First-principles data

r2SCAN meta-GGA run on La5ScZn6 (Immm) finished: spectral width of the hyperbolic regime = 0.00 eV, mean imaginary part of the interband dielectric function from 800 to 2500 nm = 36
r2SCAN meta-GGA run on La2NiRu (P21/m) finished: spectral width of the hyperbolic regime = 0.00 eV, mean imaginary part of the interband dielectric function from 800 to 2500 nm = 44
r2SCAN meta-GGA run on Ga3InIr2Ca2 (Cm) finished: spectral width of the hyperbolic regime = 0.00 eV, mean imaginary part of the interband dielectric function from 800 to 2500 nm = 26
r2SCAN meta-GGA run on ZrMg2Sc3 (P4/mmm) finished: spectral width of the hyperbolic regime = 0.00 eV, mean imaginary part of the interband dielectric function from 800 to 2500 nm = 37